Calculated properties

Within r²SCAN+rVV10, against HSE06's band edges, Zr replacing Al (Zr$_{\mathrm{Al}}$) in ordered AlSb$_{0.5}$As$_{0.5}$ (P-4m2, No. 115) is found to have a deepest defect level measured from the nearest band edge of 0.39 eV and an ionisation energy ΔE$_D$ of the zirconium donor of 0.39 eV.
Within DFT-r2SCAN, La6Si2Sb (Immm) is found to have a net magnetization of 0.27 μB per atom.
Within r²SCAN+rVV10, the Li(100)/Hf$_3$Te$_2$(001) interface is found to have a work of separation of 0.691 J m-2, a shortest nearest-neighbour distance across the interface of 2.58 Å and a Φ(film) − Φ(substrate) of -0.995 eV.
O replacing As complexed with an As-site vacancy (O$_{\mathrm{As}}$–V$_{\mathrm{As}}$) in zincblende aluminium arsenide (F-43m, No. 216) was studied in DFT-r2SCAN (remark: the host may rearrange around O_As–v_As(+1); O_As–v_As can rearrange into a lower defect), where its E$_b$ (isolated defects minus complex) for O$_{\mathrm{As}}^{•}$ + V$_{\mathrm{As}}^{×}$ ⇌ (O$_{\mathrm{As}}$–V$_{\mathrm{As}}$)$^{•}$ equals 0.92 eV.
Within r²SCAN+U, the zinc nickel tin oxide ZnNiSnO$_4$ (Imma, No. 74) is found to have a Zn RMS displacement per axis at 0 K of 0.041 Å, a Ni RMS displacement per axis at 0 K of 0.038 Å, a Sn RMS displacement per axis at 0 K of 0.030 Å and an O RMS displacement per axis at 0 K of 0.051 Å.
Within rMS-RPBEl, Fe substituting for Ni in MgNiSi (Pnma) (1 in 8) is found to have a D(E) averaged from about 0.4 eV below to about 0.4 eV above E$_F$ of 0.360 states/eV per atom.
Within DFT-r2SCAN, intermetallic Au$_2$InSn (Pmmn, No. 59) is found to have a bulk modulus of 88 GPa.
Within DFT-r2SCAN, the lutetium titanium tin oxide Lu$_4$TiSn$_3$O$_{14}$ (R-3m, No. 166) is found to have a modulus of rigidity (G) of 106 GPa and a Young modulus of 270 GPa.
tetragonal potassium chlorostannate was studied in DFT-HSE06, where its calculated smallest valence-to-conduction band separation at the same k-point equals 4.02 eV, its bandgap calculated with spin–orbit coupling (SOC) equals 4.00 eV and its calculated minimum direct band gap with spin-orbit coupling equals 4.00 eV.
the titanium chromium silicide Ti$_2$Cr$_4$Si$_5$ (Ibam, No. 72) was studied in DFT-r2SCAN, where its calculated band gap equals 0.00 eV.
Within DFT-r2SCAN, intermetallic Sc$_2$MoAl$_3$ (R-3m, No. 166) is found to have a reflectivity (450 nm) of 53 %, a reflectivity (550 nm) of 50 %, a reflectivity (633 nm) of 51 % and a reflectivity (650 nm) of 51 %.
Pt8NiAu (P4/m) was studied in MS-B86bl (remark: doubtful: it includes the strain energy of another functional's geometry), where its formation enthalpy equals 0.00 eV/atom.
Within DFT-r2SCAN, the palladium platinum fluoride PdPtF$_5$ (C2/c, No. 15) is found to have a density of states at the Fermi level of 0.12 per eV per atom.
Within DFT (LDA), the copper niobium oxide CuNbO$_3$ (R-3, No. 148) (remark: doubtful) is found to have a hole effective mass (harmonic mean over directions) of 3.274 m₀.
intermetallic Hf$_4$IrAg (P4/mmm, No. 123) was studied in DFT-r2SCAN, where its silver electric field gradient (V$_{zz}$) equals -6.03 ×10²¹ V/m² and its Ag-site field-gradient asymmetry parameter equals 0.00.
Within r²SCAN+rVV10, the potassium beryllium tin sulfide K$_2$BeSnS$_4$ (I-4, No. 82) is found to have a convex hull distance ΔE$_{hull}$ of 28 meV atom⁻¹, an E$_{coh}$ per atom of 3.80 eV/atom, a mass density of 2.85 g/cm3 and a formation energy per atom including spin-orbit coupling of -1.106 eV/atom.
Within an estimate of the branch point (r²SCAN), the calcium gallium oxide CaGa$_4$O$_7$ (C2/c, No. 15) is found to have a branch-point energy E$_{BP}$ above the valence-band edge of 2.93 eV.
Within DFT-r2SCAN, Ta2Fe6B (I4/mmm) is found to have an average QTAIM atomic volume of Ta of 13.8 Å^3, an average QTAIM atomic volume of Fe of 11.9 Å^3 and an average QTAIM atomic volume of B of 8.0 Å^3.
Within DFT-r2SCAN, LiLa2TaO6 (P21/c) is found to have an average QTAIM atomic volume of Li of 3.1 Å^3, an average QTAIM atomic volume of La of 17.9 Å^3, an average QTAIM atomic volume of Ta of 8.7 Å^3 and an average QTAIM atomic volume of O of 13.6 Å^3.
epsilon-silver vanadium oxide (T = 300 K) was studied in DFT-r2SCAN, where its 50% thermal conductivity accumulation frequency equals 104 1/cm and its 90% thermal conductivity accumulation frequency equals 518 1/cm.
Within DFT-r2SCAN, ZnTiLa$_2$Sb$_2$O$_2$ (P-4m2, No. 115) is found to have a density of states at the Fermi energy including spin-orbit interaction of 0.42 per eV per atom.
the potassium sodium cobalt oxide K$_2$Na$_4$Co$_2$O$_5$ (P4$_2$/mnm, No. 136) was studied in r²SCAN+U, where its magnitude of C$_Q$(Co) equals 42.1 MHz and its highest zero-field quadrupole resonance frequency of the Co nuclei equals 8.76 MHz.
Ti2Hf2O7 (C2/m) (on the lattice of Lu2Hf2O7) was studied in LAK, where its maximum local spin moment equals 0.927 μB.
intermetallic PdZn$_5$ (P-62m, No. 189) was studied in SevenNet-0 (machine-learned potential) (remark: doubtful: it relaxed to a cell whose proportions differ from the given one's by over 8%), where its formation enthalpy equals -0.25 eV/atom.
Within r²SCAN+U, PuNaRb<sub>2</sub>Br<sub>5</sub> (Cmc2<sub>1</sub>, no. 36) is found to have a magnitude of the spin contribution to the plutonium magnetic moment in the presence of SOC of 5.42 μB and a total spin mag. moment incl. SO coupling of 5.86 μB per formula unit.
HSeF (P1, No. 1) was studied in r²SCAN+rVV10, where its optical dielectric constant (real part, 633 nm) equals 1.8 and its imaginary part of the relative permittivity at 633 nm equals 14.
the niobium platinum selenide Nb$_2$PtSe$_6$ (C2/m, No. 12) was studied in r²SCAN+rVV10, where its niobium electric field gradient (V$_{zz}$) equals 4.83 ×10²¹ V/m², its Nb-site field-gradient asymmetry parameter equals 0.80, its magnitude of C$_Q$(Nb) equals 37.3 MHz and its highest zero-field quadrupole resonance frequency of the Nb nuclei equals 5.89 MHz.
Within DFT-r2SCAN, MoMn4SiC (Cmc21) is found to have a C 2p orbital occupancy per atom of 3.5 and a normalized first moment of the occupied C 2p projected density of states about E$_F$ of -5.05 eV.
Within r²SCAN+U, the potassium cobalt fluoride KCo$_2$F$_6$ (C2/m, No. 12) is found to have a net magnetization of 0.00 μB per atom.
A neutral S-site vacancy (V$_{\mathrm{S}}$) in Re$_3$Cs$_3$S$_4$I$_4$ (Fm-3m, No. 225) (at the S-rich extreme) was studied in r²SCAN+rVV10, where its ΔE$_f$ equals 2.95 eV.
Within DFT-HSE06, the lead mercury manganese chloride PbHgMnCl$_6$ (P-31c, No. 163) is found to have a calculated smallest valence-to-conduction band separation at the same k-point of 3.60 eV and a bandgap calculated with spin–orbit coupling (SOC) of 3.34 eV.
Hf3Ti2In (Cmmm) (at 1.5 GPa) was studied in DFT-r2SCAN, where its lowest ω$_{opt}$(Γ) (< 0 if imaginary) equals 100.2 1/cm.